[vdW-DF3-opt2] TiNbVW (space group F-43m), +1.5% biaxial strain in the (001) plane, other dimensions held: lowest optical phonon frequency at Γ (imaginary shown as negative) = 152.0 1/cm
[r2SCAN meta-GGA] AlB2N3 (space group P6_3mc), -0.5% biaxial strain in the (0001) plane: lowest optical phonon frequency at Γ (imaginary shown as negative) = 128.9 1/cm, average κL at 300 K = 101.4 W m⁻¹ K⁻¹, κL perpendicular to c at 300 K = 119.0 W m⁻¹ K⁻¹, lattice thermal conductivity κL along c at 300 K = 66.29 W m⁻¹ K⁻¹, directionally averaged lattice thermal conductivity at 300 K without isotope scattering = 108.0 W m⁻¹ K⁻¹
[rVV10] Au2GeTe3 (space group Cmc21), on the lattice of Au2SiTe3: lowest optical phonon frequency at Γ (imaginary shown as negative) = 17.85 1/cm
[GFN1-xTB (tight binding)] In3BP4 (space group P-4m2): lowest optical phonon frequency at Γ (imaginary shown as negative) = 34.47 1/cm